First-principles data

compound; space group; case; functional; remark; result
monoclinic Ga2O3; -; zirconium substitutional on gallium adjacent to a zinc substitutional on gallium (Zr(Ga)–Zn(Ga)); HSE06; -; "transition level above valence band (+1/0) 0.60 eV; transition level below conduction band (+1/0) 3.58 eV"
BiSb; Pmma; -; r²SCAN+rVV10; -; states at Fermi level with spin-orbit coupling 0.08 per eV per atom
Zn2Mo3O8; P63mc; -; r²SCAN+U; -; highest polar longitudinal frequency 846 cm-1
Sc6Co2Sb; Immm; -; r2SCAN; -; "electrons per atom (filled shells, Sb 5p) 4.0; band centre from the Fermi level (filled shells, Sb 5p) -3.75 eV"
Sr4Mg4SnGe3; Pm; -; PBEsol; -; volume 26.1 Å³ per atom
SrTa4O11; P6322; -; r2SCAN; -; energy of formation -3.22 eV per atom
C24H30B2N2O2; P-1; -; r²SCAN+rVV10; -; "electrons per atom (filled shells, O 2p) 4.6; band centre from the valence band top (filled shells, O 2p) -4.61 eV; electrons per atom (filled shells, N 2p) 3.2; band centre from the valence band top (filled shells, N 2p) -6.26 eV"
SrPtZnSi2; I-4m2; -; r2SCAN; -; states at the Fermi level 0.30 per eV per atom
MgS; R3m; at 600 kelvin; r2SCAN; -; "median free path (heat carriers) 30 nm; median speed (heat carriers) 3.3 km/s; median lifetime (heat carriers) 7.3 ps"
YMg4Ag2; Cmmm; -; r2SCAN; -; "colour CIELAB (L*) 86; colour CIELAB (a*) 1; colour CIELAB (b*) -1; colour CIELAB (C*) 1"
NH4CuF3; Pna21; -; HSE06; -; computed band gap 4.52 eV
CoRuF6; P-1; -; r²SCAN+U+rVV10; -; net moment 0.00 μB per atom
KLiHg2F8; P-1; -; r2SCAN; -; distance to the next valence band of its spin 0.00 eV
Ag3Se2; C2/m; -; r2SCAN; -; "colour CIELAB (L*) 64; colour CIELAB (a*) -1; colour CIELAB (b*) -3; colour CIELAB (C*) 3"
VWCoIr; Pmmm; -; r2SCAN; -; "permittivity at 633 nm (ε1) 1.8; permittivity at 633 nm (ε2) 39"
BaHgSn2Cl8; P-1; -; r²SCAN+rVV10; -; "electrons per atom (filled shells, Ba 5p) 6.0; band centre from the valence band top (filled shells, Ba 5p) -11.69 eV; electrons per atom (filled shells, Hg 5d) 9.9; band centre from the valence band top (filled shells, Hg 5d) -6.06 eV; electrons per atom (filled shells, Sn 5s) 1.9; band centre from the valence band top (filled shells, Sn 5s) -4.05 eV"
LiPuBr6; C2/m; -; r²SCAN+rVV10; -; net moment 0.00 μB per atom
HfVSeTe3; Pm; -; r2SCAN; -; "density of states within about 0.2 eV of the Fermi level 0.355 states/eV per atom; spin polarisation near the Fermi level 44.41 %; largest spin moment on one atom 1.784 μB"
a-Fe40Ni39Hf11B10; -; -; r2SCAN; a learned potential made the glass; density 9.28 g/cm³
B7N2P5; I-4m2; -; PET-OMat-S (machine-learned potential); -; bulk modulus 183 GPa
GaAlO3; R32; aluminum vacancy (V(Al)); r²SCAN with HSE06 band edges; -; emission width at 300 K (electron capture at charge -2) 0.77 eV
CsCr2TiO8; C2/m; -; r²SCAN+U; -; "nearest neighbours (Cr–O) 1.60 Å; nearest neighbours (Ti–O) 1.94 Å; nearest neighbours (Cs–O) 3.19 Å"
Zr2PdZn; P4/mmm; -; rev-vdW-DF2; -; energy of formation -0.47 eV per atom
Ca4SO3Cl4; C2; -; r²SCAN+D3(BJ); -; volume 20.9 Å³ per atom